DFT-r2SCAN gives SrNiZn3 in #63 a states at the Fermi level of 0.47 per eV per atom.
DFT-r2SCAN gives La5Rh4Si10 in #127 a states at the Fermi level of 0.48 per eV per atom.
DFT-r2SCAN gives Hf2Ga2Al in C2/m a states at the Fermi level of 0.40 per eV per atom.
DFT-r2SCAN gives Co2Ta9Se6 in #189 a states at the Fermi level of 0.42 per eV per atom.
DFT-r2SCAN gives La5Cu6 in #65 a states at the Fermi level of 0.74 per eV per atom.
DFT-r2SCAN predicts that ScTiFeSi2 in #12 has a states at the Fermi level of 0.66 per eV per atom.
DFT-r2SCAN predicts that MgAu3In in #11 has a states at the Fermi level of 0.30 per eV per atom.
DFT-r2SCAN predicts that Y2Mg3 in P4/mmm has a states at the Fermi level of 0.58 per eV per atom.
DFT-r2SCAN predicts that Mg5GaSn in #123 has a states at the Fermi level of 0.26 per eV per atom.
DFT-r2SCAN predicts that Sr2ZnTaO6 in C2/m has a states at the Fermi level of 0.34 per eV per atom.
DFT-r2SCAN gives LaPdZn2In in Imm2 a states at the Fermi level of 0.63 per eV per atom.
DFT-r2SCAN predicts that Ca3Mg7Ag2 in #166 has a states at the Fermi level of 0.55 per eV per atom.
DFT-r2SCAN gives NbNi14Cu in #123 a states at the Fermi level of 1.11 per eV per atom.
DFT-r2SCAN gives ZrCo2Ni4 in #139 a states at the Fermi level of 0.87 per eV per atom.
DFT-r2SCAN predicts that Mn3Ni3As2P in #189 has a states at the Fermi level of 0.37 per eV per atom.
DFT-r2SCAN predicts that Ca2Pd2Sn in #43 has a states at the Fermi level of 0.20 per eV per atom.